Simulation summary

When monoclinic ordered Ge0.5Si0.5O2 (P2/c) is calculated with r²SCAN, the lowest ω_opt(Γ) (< 0 if imaginary) is 217.8 cm^-1, the average linear thermal expansion coefficient at 300 K is 4.258 10⁻⁶/K, the macroscopic Grüneisen parameter at 300 K is 1.247, the isobaric heat capacity at 300 K is 45.78 J/(mol K) and the entropy S at T = 298.15 K is 30.12 J/(mol K). We ran r2SCAN+U on monoclinic Li2CoCl4 (P2/m) and found that its vibrational entropy at 50 K is 16.8 J/(mol K), its vibrational entropy at 100 K is 63.7 J/(mol K), its vibrational entropy at 200 K is 151.9 J/(mol K), its vibrational entropy at 298 K is 214.9 J/(mol K), its vibrational entropy at 600 K is 331.8 J/(mol K) and its vibrational entropy at 1000 K is 420.0 J/(mol K). We ran r²SCAN on Mn2ScSe3 (C2/m) and found that its energy above the convex hull is 78 meV/atom, its E_coh per atom is 4.23 eV per atom, its total density of states (TDOS) at E_F is 0.18 per eV per atom, its γ_bare is 2.58 mJ/(mol K²) and its density ρ is 5.38 g cm⁻³. We ran PBEsol+DMFT on Hf2Ni2Sn (Cmmm) and found that its Sommerfeld coefficient γ is 7.060 mJ/(mol K²). We ran r²SCAN on orthorhombic Ca2PdIn3 (Pmm2) and found that its energy above the convex hull is 74 meV/atom, its E_coh per atom is 3.19 eV per atom, its total density of states (TDOS) at E_F is 0.40 per eV per atom, its γ_bare is 5.58 mJ/(mol K²) and its density ρ is 5.84 g cm⁻³. We ran r²SCAN on Pd5Zn2 (C2/c) and found that its energy above the convex hull is 35 meV/atom, its E_coh per atom is 3.73 eV per atom, its total density of states (TDOS) at E_F is 0.38 per eV per atom, its γ_bare is 6.30 mJ/(mol K²) and its density ρ is 10.86 g cm⁻³. We ran r²SCAN on La3MgPd8 (R3m) and found that its energy above the convex hull is 53 meV/atom, its E_coh per atom is 4.63 eV per atom, its total density of states (TDOS) at E_F is 0.37 per eV per atom, its γ_bare is 10.4 mJ/(mol K²) and its density ρ is 9.24 g cm⁻³. When monoclinic Hf2ZrNiPd3As4 (Pm) is calculated with r²SCAN, the energy above the convex hull is 16 meV/atom, the E_coh per atom is 5.11 eV per atom, the total density of states (TDOS) at E_F is 0.09 per eV per atom, the γ_bare is 2.3 mJ/(mol K²), the density ρ is 9.65 g cm⁻³ and the ΔE_f with SOC is -0.850 eV per atom. When trigonal SrCd2Sb2 (P-3m1) is calculated with r2SCAN+rVV10, the vibrational entropy at 50 K is 44.0 J/(mol K), the vibrational entropy at 100 K is 105.0 J/(mol K), the vibrational entropy at 200 K is 183.5 J/(mol K), the vibrational entropy at 298 K is 231.5 J/(mol K), the vibrational entropy at 600 K is 318.0 J/(mol K) and the vibrational entropy at 1000 K is 381.5 J/(mol K). When Pt3Sn with 5/15 of the Pt sublattice occupied by Ni and 2/5 of the Sn sublattice by Pb is calculated with r²SCAN (remark: it fails the test of stability), the volume change on formation from the elements is -11.5 %, the enthalpy of formation is -0.249 eV/atom and the decomposition energy (compound minus competing phases) is 0.080 eV/atom. When orthorhombic DyNiGe2 (Cmcm) is calculated with r²SCAN, the energy above the convex hull is 0.0 meV/atom, the total density of states (TDOS) at E_F is 0.38 per eV per atom, the γ_bare is 3.60 mJ/(mol K²) and the density ρ is 8.72 g cm⁻³. When Nd3Ni2Al5 (P4/mbm) is calculated with r2SCAN+DMFT at 600 K with a fixed double counting (remark: 4f levels left out), the magnetic-ion PDOS normalized to the total DOS at the poorer DMFT gap edge (0 when the gap is absent or determined by a wide band) is 0.00 % and the electronic heat capacity coefficient by DMFT is 5.6 mJ/(mol K²).